Computed values

Calculations on orthorhombic Mn$_{5}$YSi$_{3}$ (Cmcm, orthorhombic) with DFT-r2SCAN yield an energy above hull (E$_{hull}$) of 107 meV/atom, a cohesive energy of the solid of 4.18 eV/atom, a density of states at the Fermi level of 0.50 per eV per atom, an unrenormalized Sommerfeld coefficient γ$_{0}$ of 10.71 mJ/(mol K²) and a crystal density of 5.42 g/cc.